- Ce2Sm2C2I2Br3 (C2/m): hybrid DFT (HSE06) (remark: 4f levels left out) theoretical E_g 0.00 eV
- Li2AgSb (F-43m): DFT (LDA) (remark: doubtful: the gap is so narrow that the bands may be crossed or inverted) theoretical E_g 0.05 eV
- Hf2InN (P63/mmc), +3% (11-20) biaxial strain, out-of-plane dimension fixed: hybrid DFT (HSE06) theoretical E_g 0.00 eV
- C14H14O4 (P-1): hybrid DFT (HSE06) theoretical E_g 3.48 eV
- PdSiS3 (Pmma): HSE06 with spin-orbit coupling theoretical E_g 2.07 eV
- InGa5As3Sb3 (P3m1), +2.4% (0001) biaxial strain, out-of-plane dimension fixed: N12 theoretical E_g 0.00 eV
- BeZn4SeTe4 (Imm2), +1.5% biaxial strain parallel to (100): hybrid DFT (HSE06) theoretical E_g 2.21 eV
- Sr7MgTi12O32 (Cm): HSEsol theoretical E_g 4.30 eV